Computed values

The (12-1) surface plane of Al8In3MoSb12 (P1) was studied in r2SCAN, where its surface energy equals 0.61 J/m². The (10-11) surface plane of Co8V5Ti3Li3Si8 (R3m) (spin-unpolarized) was studied in r2SCAN (remark: may be polar), where its surface energy equals 2.11 J/m². The (210) surface plane of FeB-type TiB was studied in r2SCAN, where its surface energy equals 2.88 J/m². Within r2SCAN, the (210) surface plane of ordered KTa0.5Nb0.5O3 (P4/mmm) is found to have a surface energy of 1.17 J/m². Within r2SCAN, the (010) surface plane of Ca3Ge2P4 (P21/c) (Ca2P-terminated, with P beneath) is found to have a surface energy of 0.93 J/m². The (110) surface of Zr (Fm-3m) (4.7 Å film) was studied in HISS (remark: doubtful: it includes the strain energy of another functional's geometry), where its surface energy equals 1.73 J/m². When Zr (α (hcp), P63/mmc) is measured, the mean surface energy is 1.9 J/m². The (001) surface of YZrNi2 (P21/m) (no spin) was studied in r2SCAN, where its surface energy equals 1.37 J/m². Within r2SCAN, the (110) surface of LaZn4 (Cmcm) (ending in Zn over La) is found to have a surface energy of 1.05 J/m². The (010) surface plane of orthorhombic perovskite InBiO3 (Pna21) (5.6-Å-thick slab) was studied in PBEsol, where its surface energy equals 0.63 J/m². The (302) surface of KBaPS4 (Pnma) was studied in r2SCAN (remark: perhaps lowered by a distortion), where its surface energy equals 0.24 J/m². Within r²SCAN+rVV10, the (21-30) surface plane of SnGaSb (P63/mmc) is found to have a surface energy of 0.70 J/m². Within MACE-MPA-0 (machine-learned potential), the (111) surface of δ-TiH2 (Fm-3m) (10.1 Å film) is found to have a surface energy of 1.42 J/m². The (0001) surface plane of B8 AlAs (terminated by a half layer of As, with Al beneath) was studied in r2SCAN, where its surface energy equals 0.82 J/m². Within r2SCAN, the (10-13) surface plane of Ca23HgSb8B8O24 (P3m1) (remark: may be polar) is found to have a surface energy of 0.89 J/m². Within r2SCAN, the (114) surface of MgGe3P2 (I-4m2) (remark: perhaps lowered by a distortion) is found to have a surface energy of 0.84 J/m². Within r2SCAN, the (112) surface plane of CuAu-I ordered In0.5Ga0.5As is found to have a surface energy of 0.61 J/m².